Simulation summary

At the r2SCAN level, NaPd2Sb (Fm-3m, No. 225) shows a volume of the conventional unit cell of 277.6 Å³, a number of atoms in the cell of 16 and a volume per atom of 17.35 Å³. At the r2SCAN level, BaSr3Pt3Au2 (Cmcm) shows a cell volume (Z = 4) of 978.1 Å³.